Computed values

* InAsSb (43.75% Sb)/AlAsSb (75% Sb) heterojunction on a (001) GaSb substrate: HSE06 + spin-orbit coupling (remark: a layer has next to no gap) conduction band offset of AlAs0.25Sb0.75 with respect to InAs0.5625Sb0.4375 0.997 eV, valence band offset of InAs0.5625Sb0.4375 with respect to AlAs0.25Sb0.75 0.344 eV, calculated bandgap of InAs0.5625Sb0.4375 0.0393 eV, calculated bandgap of AlAs0.25Sb0.75 1.38 eV